Simulation summary

Ge1 Si3 Te4 Ti2 Zr2 (space group Cc, #9) by GGA-PBEsol -> unit cell volume 954.3 Å³, number of atoms in the cell 48, volume per atom 19.88 Å³
Nb2Pd2SiGe (space group Pmn21) by r²SCAN -> cell volume (12 atoms) 185.6 Å³
TiTaCo2Al4 (space group Pmm2) by MACE-MPA-0 (machine-learned potential) -> volume of the conventional unit cell 113.2 Å³, number of formula units Z 1, volume per atom 14.15 Å³
LiInO2 (space group I41/amd) by LDA -> unit cell volume 171.1 Å³, number of atoms in the cell 16
Ge1 S7 Se3 Ti4 (space group P3m1, #156) by rev-vdW-DF2 -> unit cell volume (Z = 1) 298.8 Å³
Ca1 Pt1 Sr1 (space group P21/c, #14) by r²SCAN -> unit cell volume 363.1 Å³, number of formula units Z 4
spinel MgCr2O4 by r2SCAN+U -> unit-cell volume (56 atoms) 581.3 Å³
Ag2 Al1 In1 Sc2 (space group Pm, #6) by PET-OMat-S (machine-learned potential) -> cell volume V 120.9 Å³, number of atoms in the cell 6, volume per atom 20.15 Å³